First-principles data

Q: What does r2SCAN+rVV10 give for C<sub>15</sub>H<sub>14</sub>BrN in Cc?
A: The main component V<sub>zz</sub> of the EFG tensor at N is -8.80 ×10²¹ V/m², the η<sub>Q</sub>(N) is 0.22, the abs(C<sub>Q</sub>) for N is 4.35 MHz, the highest pure quadrupole resonance frequency of nitrogen is 3.50 MHz, the main component V<sub>zz</sub> of the EFG tensor at Br is 72.6 ×10²¹ V/m² and the η<sub>Q</sub>(Br) is 0.14.

Task: estimate the r²SCAN result for SnSbO2Br in Cmcm.
Answer: main component V<sub>zz</sub> of the EFG tensor at O -3.75 ×10²¹ V/m², η<sub>Q</sub>(O) 0.92, abs(C<sub>Q</sub>) for O 2.32 MHz, highest pure quadrupole resonance frequency of oxygen 0.622 MHz, main component V<sub>zz</sub> of the EFG tensor at Br 6.22 ×10²¹ V/m² and η<sub>Q</sub>(Br) 0.11

Q: What does r2SCAN+U give for AlCr<sub>2</sub>O<sub>6</sub>V in R3?
A: The main component V<sub>zz</sub> of the EFG tensor at Al is 0.46 ×10²¹ V/m², the η<sub>Q</sub>(Al) is 0.00, the abs(C<sub>Q</sub>) for Al is 1.63 MHz, the highest pure quadrupole resonance frequency of aluminum is 0.489 MHz, the main component V<sub>zz</sub> of the EFG tensor at V is 8.17 ×10²¹ V/m² and the η<sub>Q</sub>(V) is 0.00.

Task: estimate the r2SCAN+rVV10 result for Br<sub>4</sub>ClRb<sub>5</sub> in I4/mmm.
Answer: main component V<sub>zz</sub> of the EFG tensor at Cl -0.43 ×10²¹ V/m², η<sub>Q</sub>(Cl) 0.00, abs(C<sub>Q</sub>) for Cl 0.843 MHz and highest pure quadrupole resonance frequency of chlorine 0.422 MHz

Task: estimate the r2SCAN+rVV10 result for BrCl<sub>7</sub>Zr<sub>3</sub> in P3m1.
Answer: main component V<sub>zz</sub> of the EFG tensor at Zr -4.32 ×10²¹ V/m², η<sub>Q</sub>(Zr) 0.32, abs(C<sub>Q</sub>) for Zr 18.4 MHz, highest pure quadrupole resonance frequency of zirconium 5.41 MHz, main component V<sub>zz</sub> of the EFG tensor at Br 6.67 ×10²¹ V/m² and η<sub>Q</sub>(Br) 0.01

Q: What does r2SCAN+rVV10 give for SSe<sub>3</sub>Sn<sub>3</sub> in P2<sub>1</sub>/m?
A: The main component V<sub>zz</sub> of the EFG tensor at S is 3.83 ×10²¹ V/m², the η<sub>Q</sub>(S) is 0.11, the abs(C<sub>Q</sub>) for S is 6.42 MHz and the highest pure quadrupole resonance frequency of sulfur is 3.22 MHz.

Q: What does r²SCAN give for B<sub>2</sub>Ga<sub>3</sub>Ir<sub>6</sub>Sn<sub>2</sub> in P-62m?
A: The main component V<sub>zz</sub> of the EFG tensor at Ga is -8.61 ×10²¹ V/m², the η<sub>Q</sub>(Ga) is 0.64, the abs(C<sub>Q</sub>) for Ga is 35.6 MHz, the highest pure quadrupole resonance frequency of gallium is 19.0 MHz, the main component V<sub>zz</sub> of the EFG tensor at Sn is 9.95 ×10²¹ V/m² and the η<sub>Q</sub>(Sn) is 0.00.

Q: What does r²SCAN give for Y6FeGe2 in P-62m?
A: The main component V<sub>zz</sub> of the EFG tensor at Fe is -0.15 ×10²¹ V/m², the η<sub>Q</sub>(Fe) is 0.00, the main component V<sub>zz</sub> of the EFG tensor at Ge is 1.97 ×10²¹ V/m², the η<sub>Q</sub>(Ge) is 0.00, the abs(C<sub>Q</sub>) for Ge is 9.34 MHz and the highest pure quadrupole resonance frequency of germanium is 1.56 MHz.

Task: estimate the r²SCAN result for La<sub>2</sub>Ni<sub>3</sub>P<sub>4</sub>Pd in P-4m2.
Answer: main component V<sub>zz</sub> of the EFG tensor at La -1.15 ×10²¹ V/m², η<sub>Q</sub>(La) 0.44, abs(C<sub>Q</sub>) for La 5.73 MHz and highest pure quadrupole resonance frequency of lanthanum 1.20 MHz

Q: What does r²SCAN give for TlFeS2 in C2/m?
A: The main component V<sub>zz</sub> of the EFG tensor at Tl is 6.03 ×10²¹ V/m², the η<sub>Q</sub>(Tl) is 0.91, the main component V<sub>zz</sub> of the EFG tensor at Fe is -2.16 ×10²¹ V/m² and the η<sub>Q</sub>(Fe) is 0.48.

Q: What does r²SCAN give for Ba<sub>4</sub>LaO<sub>12</sub>Pd<sub>3</sub> in C2/m?
A: The main component V<sub>zz</sub> of the EFG tensor at La is -5.73 ×10²¹ V/m², the η<sub>Q</sub>(La) is 0.18, the abs(C<sub>Q</sub>) for La is 28.5 MHz and the highest pure quadrupole resonance frequency of lanthanum is 6.09 MHz.

Task: estimate the r2SCAN+rVV10 result for RhSe<sub>2</sub>TeY<sub>4</sub> in P2/m.
Answer: main component V<sub>zz</sub> of the EFG tensor at Rh -7.43 ×10²¹ V/m², η<sub>Q</sub>(Rh) 0.32, main component V<sub>zz</sub> of the EFG tensor at Te 3.60 ×10²¹ V/m² and η<sub>Q</sub>(Te) 0.21

Q: What does r2SCAN+rVV10 give for AsCsLi in C2/m?
A: The main component V<sub>zz</sub> of the EFG tensor at Cs is -5.26 ×10²¹ V/m², the η<sub>Q</sub>(Cs) is 0.74, the abs(C<sub>Q</sub>) for Cs is 0.436 MHz, the highest pure quadrupole resonance frequency of cesium is 0.088 MHz, the main component V<sub>zz</sub> of the EFG tensor at Li is 0.20 ×10²¹ V/m² and the η<sub>Q</sub>(Li) is 0.03.

Task: estimate the r²SCAN result for FeSb<sub>2</sub>Y in P4/nmm.
Answer: main component V<sub>zz</sub> of the EFG tensor at Y -0.63 ×10²¹ V/m² and η<sub>Q</sub>(Y) 0.00

Task: estimate the r²SCAN result for RhSb<sub>2</sub>Zr<sub>6</sub> in P-62m.
Answer: main component V<sub>zz</sub> of the EFG tensor at Rh 19.2 ×10²¹ V/m², η<sub>Q</sub>(Rh) 0.00, main component V<sub>zz</sub> of the EFG tensor at Sb 0.70 ×10²¹ V/m², η<sub>Q</sub>(Sb) 0.00, abs(C<sub>Q</sub>) for Sb 9.18 MHz and highest pure quadrupole resonance frequency of antimony 2.75 MHz

Task: estimate the r²SCAN result for Ge<sub>2</sub>PtYZn in I-4m2.
Answer: main component V<sub>zz</sub> of the EFG tensor at Ge 5.42 ×10²¹ V/m², abs(C<sub>Q</sub>) for Ge 25.7 MHz and highest pure quadrupole resonance frequency of germanium 4.28 MHz

Task: estimate the r²SCAN result for MgCu2Zn2 in R-3m.
Answer: main component V<sub>zz</sub> of the EFG tensor at Mg 0.72 ×10²¹ V/m², η<sub>Q</sub>(Mg) 0.00, abs(C<sub>Q</sub>) for Mg 3.44 MHz, highest pure quadrupole resonance frequency of magnesium 1.03 MHz, main component V<sub>zz</sub> of the EFG tensor at Cu -1.44 ×10²¹ V/m² and η<sub>Q</sub>(Cu) 0.00

Task: estimate the r²SCAN result for C<sub>3</sub>Ta<sub>2</sub>Ti in Immm.
Answer: main component V<sub>zz</sub> of the EFG tensor at Ti -0.40 ×10²¹ V/m², η<sub>Q</sub>(Ti) 0.98, abs(C<sub>Q</sub>) for Ti 2.36 MHz, highest pure quadrupole resonance frequency of titanium 0.454 MHz, main component V<sub>zz</sub> of the EFG tensor at Ta -1.64 ×10²¹ V/m² and η<sub>Q</sub>(Ta) 0.98

Task: estimate the r²SCAN result for URhGe2 in Immm.
Answer: main component V<sub>zz</sub> of the EFG tensor at Rh -5.12 ×10²¹ V/m² and η<sub>Q</sub>(Rh) 0.87

Q: What does r²SCAN give for BaGa<sub>2</sub>NiZn in P4/mmm?
A: The main component V<sub>zz</sub> of the EFG tensor at Ba is -2.19 ×10²¹ V/m², the η<sub>Q</sub>(Ba) is 0.00, the abs(C<sub>Q</sub>) for Ba is 12.5 MHz, the highest pure quadrupole resonance frequency of barium is 6.24 MHz, the main component V<sub>zz</sub> of the EFG tensor at Ni is -0.83 ×10²¹ V/m² and the η<sub>Q</sub>(Ni) is 0.00.

Q: What does r2SCAN+rVV10 give for Ba<sub>2</sub>HfSe<sub>5</sub>Zn in Cmc2<sub>1</sub>?
A: The main component V<sub>zz</sub> of the EFG tensor at Zn is 7.27 ×10²¹ V/m², the η<sub>Q</sub>(Zn) is 0.38, the abs(C<sub>Q</sub>) for Zn is 21.5 MHz, the highest pure quadrupole resonance frequency of zinc is 6.27 MHz, the main component V<sub>zz</sub> of the EFG tensor at Hf is -15.9 ×10²¹ V/m² and the η<sub>Q</sub>(Hf) is 0.41.

Q: What does r²SCAN give for BiMg<sub>2</sub>Se in R-3m?
A: The main component V<sub>zz</sub> of the EFG tensor at Mg is -0.63 ×10²¹ V/m², the η<sub>Q</sub>(Mg) is 0.00, the abs(C<sub>Q</sub>) for Mg is 3.05 MHz, the highest pure quadrupole resonance frequency of magnesium is 0.914 MHz, the main component V<sub>zz</sub> of the EFG tensor at Bi is -56.7 ×10²¹ V/m² and the η<sub>Q</sub>(Bi) is 0.00.

Q: What does r²SCAN give for AsIrMgO<sub>6</sub> in P-31c?
A: The main component V<sub>zz</sub> of the EFG tensor at Mg is -0.21 ×10²¹ V/m², the η<sub>Q</sub>(Mg) is 0.00, the abs(C<sub>Q</sub>) for Mg is 1.03 MHz, the highest pure quadrupole resonance frequency of magnesium is 0.310 MHz, the main component V<sub>zz</sub> of the EFG tensor at As is 2.79 ×10²¹ V/m² and the η<sub>Q</sub>(As) is 0.00.

Q: What does r2SCAN+U give for BaLa<sub>3</sub>Mn<sub>4</sub>O<sub>12</sub> in Im-3m?
A: The main component V<sub>zz</sub> of the EFG tensor at Ba is 0.00 ×10²¹ V/m², the main component V<sub>zz</sub> of the EFG tensor at La is 5.90 ×10²¹ V/m², the η<sub>Q</sub>(La) is 0.00, the abs(C<sub>Q</sub>) for La is 29.4 MHz, the highest pure quadrupole resonance frequency of lanthanum is 6.30 MHz and the main component V<sub>zz</sub> of the EFG tensor at Mn is 0.74 ×10²¹ V/m².

Task: estimate the r2SCAN+U+rVV10 result for CdCl<sub>6</sub>CrNa in P-31c.
Answer: main component V<sub>zz</sub> of the EFG tensor at Na -0.099 ×10²¹ V/m², η<sub>Q</sub>(Na) 0.01, abs(C<sub>Q</sub>) for Na 0.249 MHz, highest pure quadrupole resonance frequency of sodium 0.125 MHz, main component V<sub>zz</sub> of the EFG tensor at Cd 2.58 ×10²¹ V/m² and η<sub>Q</sub>(Cd) 0.00

Task: estimate the r²SCAN result for Gd<sub>2</sub>LiO<sub>6</sub>Os in P2<sub>1</sub>/c.
Answer: main component V<sub>zz</sub> of the EFG tensor at Li -0.074 ×10²¹ V/m², η<sub>Q</sub>(Li) 0.68, abs(C<sub>Q</sub>) for Li 0.071 MHz, highest pure quadrupole resonance frequency of lithium 0.038 MHz, main component V<sub>zz</sub> of the EFG tensor at Gd -14.5 ×10²¹ V/m² and η<sub>Q</sub>(Gd) 0.37

Task: estimate the r²SCAN result for Au<sub>2</sub>SbSi in R-3m.
Answer: main component V<sub>zz</sub> of the EFG tensor at Si 1.96 ×10²¹ V/m², η<sub>Q</sub>(Si) 0.00, main component V<sub>zz</sub> of the EFG tensor at Sb -3.55 ×10²¹ V/m², η<sub>Q</sub>(Sb) 0.00, abs(C<sub>Q</sub>) for Sb 46.7 MHz and highest pure quadrupole resonance frequency of antimony 14.0 MHz

Q: What does r2SCAN+U give for FeO<sub>10</sub>Si<sub>4</sub>Sr in P4/ncc?
A: The main component V<sub>zz</sub> of the EFG tensor at Sr is 0.22 ×10²¹ V/m², the η<sub>Q</sub>(Sr) is 0.00, the abs(C<sub>Q</sub>) for Sr is 1.59 MHz, the highest pure quadrupole resonance frequency of strontium is 0.265 MHz, the main component V<sub>zz</sub> of the EFG tensor at Fe is 0.78 ×10²¹ V/m² and the η<sub>Q</sub>(Fe) is 0.00.

Task: estimate the r²SCAN result for Y2MoO6 in P42/mnm.
Answer: main component V<sub>zz</sub> of the EFG tensor at Y 5.95 ×10²¹ V/m², η<sub>Q</sub>(Y) 0.31, main component V<sub>zz</sub> of the EFG tensor at Mo 4.24 ×10²¹ V/m², η<sub>Q</sub>(Mo) 0.04, abs(C<sub>Q</sub>) for Mo 2.25 MHz and highest pure quadrupole resonance frequency of molybdenum 0.676 MHz

Q: What does r2SCAN+U give for Sr5Fe4MoO15 in C2/m?
A: The main component V<sub>zz</sub> of the EFG tensor at Mo is -1.47 ×10²¹ V/m², the η<sub>Q</sub>(Mo) is 0.21, the abs(C<sub>Q</sub>) for Mo is 0.781 MHz and the highest pure quadrupole resonance frequency of molybdenum is 0.232 MHz.

Q: What does r²SCAN give for hexagonal tantalum diboride?
A: The main component V<sub>zz</sub> of the EFG tensor at Ta is 9.60 ×10²¹ V/m², the η<sub>Q</sub>(Ta) is 0.00, the abs(C<sub>Q</sub>) for Ta is 736 MHz, the highest pure quadrupole resonance frequency of tantalum is 158 MHz and the main component V<sub>zz</sub> of the EFG tensor at B is 0.02 ×10²¹ V/m².

Task: estimate the r²SCAN result for Ag<sub>2</sub>LaZn in Cmcm.
Answer: main component V<sub>zz</sub> of the EFG tensor at La -0.28 ×10²¹ V/m², η<sub>Q</sub>(La) 0.92, abs(C<sub>Q</sub>) for La 1.42 MHz, highest pure quadrupole resonance frequency of lanthanum 0.276 MHz, main component V<sub>zz</sub> of the EFG tensor at Zn 2.20 ×10²¹ V/m² and η<sub>Q</sub>(Zn) 0.25